DFT results

Crystal, Symmetry, Functional, Result
Eu2Sr2P2O, "I4/mmm, #139", r2SCAN+rVV10, ε_2 at 0.5 eV excluding the intraband (Drude) term 12; ε_2 at 0.75 eV excluding the intraband (Drude) term 6.8; ε_2 at 1 eV excluding the intraband (Drude) term 5.9; ε_2 at 1.25 eV excluding the intraband (Drude) term 6.3; ε_2 at 1.5 eV excluding the intraband (Drude) term 4.2; ε_2 at 2 eV excluding the intraband (Drude) term 2.7
CdZr2, "I4/mmm, #139", DFT (r2SCAN), ε_2 at 0.5 eV excluding the intraband (Drude) term 56; ε_2 at 0.75 eV excluding the intraband (Drude) term 49; ε_2 at 1 eV excluding the intraband (Drude) term 34; ε_2 at 1.25 eV excluding the intraband (Drude) term 32; ε_2 at 1.5 eV excluding the intraband (Drude) term 29; ε_2 at 2 eV excluding the intraband (Drude) term 21
Sr4Ag2N, I4/mmm, DFT (r2SCAN), ε_2 at 0.5 eV excluding the intraband (Drude) term 17; ε_2 at 0.75 eV excluding the intraband (Drude) term 13; ε_2 at 1 eV excluding the intraband (Drude) term 25; ε_2 at 1.25 eV excluding the intraband (Drude) term 23; ε_2 at 1.5 eV excluding the intraband (Drude) term 6.6; ε_2 at 2 eV excluding the intraband (Drude) term 6.8
Au4PdTi, "C2/m, #12", DFT (r2SCAN), ε_2 at 3 eV excluding the intraband (Drude) term 14; ε_2 at 5 eV excluding the intraband (Drude) term 8.6
CaCd4, Immm, DFT (r2SCAN), ε_2 at 3 eV excluding the intraband (Drude) term 11; ε_2 at 5 eV excluding the intraband (Drude) term 2.4
La5PS4, "I4/mmm, #139", r2SCAN+rVV10, ε_2 at 0.5 eV excluding the intraband (Drude) term 15; ε_2 at 0.75 eV excluding the intraband (Drude) term 3.7; ε_2 at 1 eV excluding the intraband (Drude) term 2.4; ε_2 at 1.25 eV excluding the intraband (Drude) term 1.5; ε_2 at 1.5 eV excluding the intraband (Drude) term 1.2; ε_2 at 2 eV excluding the intraband (Drude) term 2.0
In4Rh5Nb, "P4/mmm, #123", DFT (r2SCAN), ε_2 at 3 eV excluding the intraband (Drude) term 12; ε_2 at 5 eV excluding the intraband (Drude) term 8.6
AlIr2Hf2, "Immm, #71", DFT (r2SCAN), ε_2 at 3 eV excluding the intraband (Drude) term 13; ε_2 at 5 eV excluding the intraband (Drude) term 11